CuP2PtSr2 (space group P-6m2, No. 187) by r2SCAN => K0 83 GPa